With r2SCAN meta-GGA, we obtain for BaCrCdH6 in No. 187 a volume of the conventional unit cell (Z = 1) of 107.8 Å³ and a volume per atom of 11.98 Å³.
Calculations on cesium hexafluorouranate(V) in No. 148 with SevenNet-0 (machine-learned potential) yield a conventional cell volume (hexagonal axes, 24 atoms) of 502.0 Å³.
With r2SCAN meta-GGA, we obtain for Y2CoPt3Ga4 in No. 115 a conventional cell volume of 179.0 Å³ and a number of formula units Z of 1.
Calculations on ThPb in Pm-3m with PET-MAD-S 1.6 (machine-learned potential) yield a unit cell volume of 60.14 Å³, a number of atoms in the cell of 2 and a volume per atom of 30.07 Å³.
Calculations on MgGeAs2 in P-4m2 with PET-OMat-S (machine-learned potential) yield a volume of the unit cell of 102.5 Å³ and a number of formula units Z of 1.
Calculations on Li3Cu2Al5S10 in No. 122 with r2SCAN meta-GGA yield a volume of the conventional unit cell (80 atoms) of 1523 Å³.
Calculations on TiTe5 in No. 63 with optB86b-vdW yield a unit cell volume (24 atoms) of 753.8 Å³ and a volume per atom of 31.41 Å³.
With r2SCAN meta-GGA, we obtain for SrW2O7 in No. 2 a cell volume V (Z = 2) of 305.4 Å³ and a volume per atom of 15.27 Å³.